First-principles data

HSE06 hybrid DFT run on rhombohedral PbSrNa2Cl6 [#146] finished: calculated band gap = 5.4 eV